Formula; Symmetry; System; Method; Bulk modulus [GPa]
GeSi; P21, no. 4; -; DFT-r2SCAN; 84
Ir2Rh4Al3Ga3; Pmmm, no. 47; (1,1) superlattice; DFT-PBEsol; 225
YRu3B2; P6/mmm, no. 191; -; DFT-r2SCAN; 236
Co2PdPt5; I4/mmm; -; DFT-PBEsol; 257
LiCdAsO4; Pnma; -; r²SCAN+rVV10; 82
Ca4MgTe5; R-3m; -; r²SCAN+rVV10; 43
CaMg3Hg2Bi4; P2/m, no. 10; -; r²SCAN+rVV10; 41
1T-SnSeS; -; -; r²SCAN+rVV10; 34
KAuTe; P63/mmc; -; r²SCAN+rVV10; 34
Sc2Pd5Au; Pbam, no. 55; -; DFT-r2SCAN; 161
TaPt2; Immm, no. 71; -; DFT-HSE06; 280
NiRhAl2; P4/mmm, no. 123; -; DFT-r2SCAN; 194
Fe2Co3Ni; Cmmm, no. 65; -; DFT-r2SCAN; 202
Fe3CoSi4; R3, no. 146; -; DFT-r2SCAN; 224
CsRbAuSb; P21/m, no. 11; -; DFT-PBEsol; 16
NdP3O9; C2221; -; DFT-r2SCAN; 76